Q: What does r2SCAN+rVV10 give for the Pa-3 MgTe2 (100)/Pnna GeAsSe (001) interface?
A: The work of separation (WoS) is 0.259 J/m^2, the minimum interfacial distance is 3.36 Å and the potential step due to the interface dipole is 0.0716 eV.

Task: estimate the r2SCAN+rVV10 result for the Pm-3m KMgF3 (100)/Fm-3m CaF2 (111) interface.
Answer: work of separation (WoS) 0.445 J/m^2, minimum interfacial distance 2.08 Å and potential step due to the interface dipole 0.289 eV

Q: What does r2SCAN+rVV10 give for the Fm-3m TiC (100)/P63/mmc Ta2GaC (0001) interface, fit 2?
A: The work of separation (WoS) is 4.12 J/m^2, the minimum interfacial distance is 2.22 Å and the contact potential difference (CPD) is -0.490 eV.

Q: What does r2SCAN+rVV10 give for the Pm-3m MgAg (110)/Fm-3m CoSi2 (111) interface?
A: The work of separation (WoS) is 2.30 J/m^2, the minimum interfacial distance is 2.48 Å and the contact potential difference (CPD) is -1.01 eV.

Q: What does r2SCAN+rVV10 give for the Fm-3m KCl (110)/Imma Zn2SnO4 (100) [spinel (110)] interface, fit 2?
A: The work of separation (WoS) is 1.08 J/m^2, the minimum interfacial distance is 2.30 Å and the potential step due to the interface dipole is -1.46 eV.

Q: What does r2SCAN+rVV10 give for Fm-3m TiN(100) on Cc Cu2SnS3(010) (remark: this method failed a lab check: work of separation)?
A: The work of separation (WoS) is 1.20 J/m^2.

Task: estimate the r2SCAN+rVV10 result for the Fm-3m SrS (100)/F-43m CdTe (100) interface.
Answer: work of separation (WoS) 0.451 J/m^2, minimum interfacial distance 2.60 Å and potential step due to the interface dipole -1.44 eV

Q: What does r2SCAN+rVV10 give for P63/mmc MnAs(10-10) on I4/mmm Mn3Ga(001)?
A: The work of separation (WoS) is 2.40 J/m^2, the minimum interfacial distance is 2.41 Å and the contact potential difference (CPD) is 0.606 eV.

Q: What does r2SCAN+rVV10 give for the P42/nmc Nb4O5 (101)/Pnma NiGe (101) interface?
A: The work of separation (WoS) is 2.17 J/m^2, the minimum interfacial distance is 1.97 Å and the contact potential difference (CPD) is -1.28 eV.

Q: What does r2SCAN+rVV10 give for Pm-3n V3Ge(100) on Pm-3n V3Sb(100)?
A: The work of separation (WoS) is 5.47 J/m^2, the minimum interfacial distance is 2.34 Å and the contact potential difference (CPD) is 0.771 eV.

Q: What does r2SCAN+rVV10 give for the Pm-3m SrTiO3 (100)/P4/nmm PrSF (001) interface?
A: The work of separation (WoS) is 0.972 J/m^2, the minimum interfacial distance is 2.58 Å and the potential step due to the interface dipole is 0.315 eV.

Task: estimate the r2SCAN+rVV10 result for the Pm-3m CoGa (110)/P2/c GdTaO4 (001) interface, fit 3 (remark: this method failed a lab check: work of separation).
Answer: work of separation (WoS) 0.573 J/m^2

Q: What does r2SCAN+rVV10 give for the R-3m RbSmO2 (10-14)/P-4m2 InGaSb2 (100) [zincblende (110)] interface?
A: The work of separation (WoS) is 0.50 J/m^2, the minimum interfacial distance is 2.11 Å and the potential step due to the interface dipole is -1.97 eV.

Task: estimate the r2SCAN+rVV10 result for the P21/m HfSe3 (001)/Fm-3m PbSe (110) interface.
Answer: work of separation (WoS) 0.31 J/m^2, minimum interfacial distance 3.52 Å and potential step due to the interface dipole -0.03 eV

Q: What does r2SCAN+rVV10 give for the I-42d AgGaTe2 (103)/C2/m AlNbO4 (001) interface, fit 2?
A: The work of separation (WoS) is 0.258 J/m^2, the minimum interfacial distance is 2.40 Å and the potential step due to the interface dipole is 0.434 eV.

Q: What does r2SCAN+rVV10 give for the P2/c ScTaO4 (010)/P63mc BeO (10-10) interface?
A: The work of separation (WoS) is 0.957 J/m^2, the minimum interfacial distance is 1.73 Å and the potential step due to the interface dipole is -1.02 eV.

Task: estimate the r2SCAN+rVV10 result for the Fm-3m CdF2 (111)/Cmc21 Si2N2O (010) interface.
Answer: work of separation (WoS) 1.75 J/m^2, minimum interfacial distance 1.65 Å and potential step due to the interface dipole -1.43 eV

Q: What does r2SCAN+rVV10 give for TiAl (101)/Ti2N (110) (anti-rutile structure)?
A: The interfacial cleavage energy is 3.04 J/m^2, the work of adhesion (limited to the metal's work of cohesion) is 3.04 J/m^2, the contact angle (CA) is 61.1 degrees and the interface spacing is 1.85 Å.

Task: estimate the r2SCAN+rVV10 result for the Pm-3m LiTl (100)/Fd-3m ZrMo2 (100) interface.
Answer: work of separation (WoS) 2.84 J/m^2, minimum interfacial distance 2.80 Å and contact potential difference (CPD) 0.04 eV

Task: estimate the r2SCAN+rVV10 result for the P6/mmm LaGa2 (10-11)/I4/mcm SrS2 (112) interface (remark: this method failed a lab check: work of separation).
Answer: work of separation (WoS) 1.58 J/m^2

Task: estimate the r2SCAN+rVV10 result for the Fm-3m SrF2 (111)/R3m InSe (0001) interface, fit 2.
Answer: work of separation (WoS) 0.205 J/m^2, minimum interfacial distance 3.02 Å and potential step due to the interface dipole 0.0918 eV

Task: estimate the r2SCAN+rVV10 result for I4/mmm Ba2ZrO4(001) on P63/mmc InSe(0001).
Answer: work of separation (WoS) 0.305 J/m^2, minimum interfacial distance 3.21 Å and potential step due to the interface dipole -0.588 eV

Q: What does r2SCAN+rVV10 give for Sr (001)/TiSi-terminated Ti5Si3 (10−11) (Mn5Si3 structure)?
A: The interfacial cleavage energy is 1.74 J/m^2, the work of adhesion (limited to the metal's work of cohesion) is 0.84 J/m^2, the contact angle (CA) is 0 degrees and the interface spacing is 1.92 Å.

Task: estimate the r2SCAN+rVV10 result for the Pm-3m VIr3 (110)/Fm-3m CoSi2 (110) interface.
Answer: work of separation (WoS) 5.11 J/m^2, minimum interfacial distance 2.35 Å and contact potential difference (CPD) -0.254 eV